DFT results

MnTi₂ (I4/mmm) by TPSS → conventional cell volume 85.18 Å³, number of formula units Z 2, volume per atom 14.20 Å³
MnPd14Ge (Amm2) by r2SCAN → conventional cell volume 476.8 Å³, number of formula units Z 2
AlAsGaP (I4̄m2) by r2SCAN → conventional cell volume 280.5 Å³, number of formula units Z 4, volume per atom 17.53 Å³
Cr₂S₃ (dichromium trisulfide) (P2₁/m) by r2SCAN → conventional cell volume (Z = 2) 175.4 Å³
CrSi₃U₄ (I4/mcm) by r2SCAN → conventional cell volume 629.8 Å³, number of atoms in the cell 32
Co₄CuGaSe₆ (C222) by r2SCAN → conventional cell volume 511.7 Å³, number of formula units Z 2, volume per atom 21.32 Å³
K4AuBr2Cl (P2/m) by r2SCAN → conventional cell volume (8 atoms) 281.0 Å³
B₄C₄CdMg (P2/m) by PBEsol → conventional cell volume (10 atoms) 99.09 Å³